formula & space group & method & largest sphere-integrated Fe moment magnitude [Bohr magnetons] & largest sphere-integrated O moment magnitude [Bohr magnetons] \\
\hline
PbBiFeTiO6 & Imm2 & HSE06 & 3.80 & 0.26 \\